DFT results

SrCa3Sb3 [P213] | r²SCAN+rVV10 | E above hull 48 meV per atom | atomisation energy per atom 3.61 eV per atom | D(E_F) 0.76 per eV per atom | band-structure Sommerfeld coefficient γ_band 12.46 mJ/(mol K²) | ρ 4.35 g/cm3 | E_form (SOC) -1.190 eV per atom